PBEsol run on CsSrH2F [P4/mmm], +2% biaxial strain in the (001) plane finished: average volume per atom = 22.6 Å³ per atom
r2SCAN+rVV10 with HSE06 band edges run on hexagonal BN, Si_B, in the growth that favours it most (remark: The perfect crystal gains by a distortion that a defect or a carrier set off in another calculation, so it is probably unstable at 0 K, and these numbers are for the undistorted form) finished: formation energy in the +1 charge state with the Fermi level at the valence band maximum = 0.35 eV, formation energy in the 0 charge state with the Fermi level at the valence band maximum = 2.83 eV, formation energy in the -1 charge state with the Fermi level at the valence band maximum = 6.01 eV
PBEsol run on SnGe6S5Te2 [Imm2] finished: average volume per atom = 22.3 Å³ per atom
r2SCAN+rVV10 run on PdSnS3 [C2/m] finished: stiffness matrix element C11 = 33.1 GPa, stiffness matrix element C12 = 11.0 GPa, stiffness matrix element C13 = 13.3 GPa, stiffness matrix element C22 = 144 GPa, stiffness matrix element C23 = 21.8 GPa, stiffness matrix element C33 = 39.6 GPa
HSE06 run on Y6CTe3Se2 [C2/m] finished: calculated band gap = 0.00 eV
r2SCAN with spin–orbit coupling run on BiNbO4 [Pnna], holes finished: Seebeck coefficient (1e+18 cm⁻³ doping, 300 K) = 702 μV K⁻¹, Seebeck coefficient (1e+19 cm⁻³ doping, 300 K) = 504 μV K⁻¹, Seebeck coefficient (1e+20 cm⁻³ doping, 300 K) = 308 μV K⁻¹, Seebeck coefficient (1e+21 cm⁻³ doping, 300 K) = 124 μV K⁻¹
r2SCAN+U run on Ca2SnVO6 [P2_1/c], at 600 K finished: lattice thermal conductivity κ_L = 3.4 W m-1 K-1, lattice thermal conductivity without isotope scattering = 3.4 W m-1 K-1, κ_L at 100 nm grain size = 2.9 W m-1 K-1, phonon thermal diffusivity D_ph = 1.0 mm²/s, ρc_v = 3.34 MJ/(m³ K), heat-capacity-weighted anharmonic linewidth (% of frequency) = 4.6
B3PW91 run on RbAlAs [C2/m] finished: calculated band gap = 1.40 eV
HISS run on Li2Nb2Se3S(11-20) slab [P3m1], 3.4 Å film (remark: doubtful: it includes the strain energy of another functional's geometry) finished: surface energy = 1.05 J/m^2
r2SCAN+rVV10 run on C2H10Li2N2O8S2 [C2/c] finished: 2p orbital population per C atom (occupied states) = 2.9, band center ε_2p − E_VBM of occupied C states = -4.71 eV, 2p orbital population per O atom (occupied states) = 5.0, band center ε_2p − E_VBM of occupied O states = -2.50 eV, 2p orbital population per N atom (occupied states) = 3.9, band center ε_2p − E_VBM of occupied N states = -6.75 eV
r2SCAN run on CoIrCuGe [F-43m] finished: Co 3d contribution to N(E_F) in states per eV per Co atom = 0.36, Ir 5d contribution to N(E_F) in states per eV per Ir atom = 0.27, Cu 3d contribution to N(E_F) in states per eV per Cu atom = 0.14, Ge 4s contribution to N(E_F) in states per eV per Ge atom = 0.018, Ge 4p contribution to N(E_F) in states per eV per Ge atom = 0.14
r2SCAN+rVV10 run on C20H8S2 [P21/c] finished: principal component of the electric field gradient at the sulfur site = 19.5 ×10²¹ V/m², asymmetry parameter of the electric field gradient at S = 0.87, S quadrupolar coupling constant C_Q (absolute value) = 32.8 MHz, highest zero-field quadrupole resonance frequency of the S nuclei = 18.3 MHz